Computed values

* TaRhGe (Pnma, orthorhombic): r²SCAN + spin-orbit coupling (remark: The undoped crystal's own electrons and holes change the coefficient by 10 μV/K or more up to 10²¹ per cm³ at 300 K, up to 10²¹ at 600 K and up to 10²¹ at 900 K, and the second set's often at heavier doping and lower temperature too. Those values hang on the overlap, and on giving electrons and holes the same relaxation time. HSE06 gives these bands no gap) electrical conductivity per relaxation time σ/τ of the undoped material at 300 K 39 ×10¹⁸ per Ω m s, electrical conductivity per relaxation time σ/τ of the undoped material at 600 K 43 ×10¹⁸ per Ω m s, electrical conductivity per relaxation time σ/τ of the undoped material at 900 K 48 ×10¹⁸ per Ω m s
* Y$_{3}$Ru$_{2}$Ge (P4/mmm, tetragonal): r2SCAN V$_{zz}$(Ru) 2.78 ×10²¹ V/m², asymmetry parameter of the electric field gradient at Ru 0.00, abs(C$_{Q}$) for Ru 30.9 MHz, highest Ru NQR frequency 9.27 MHz, V$_{zz}$(Ge) -0.89 ×10²¹ V/m², asymmetry parameter of the electric field gradient at Ge 0.00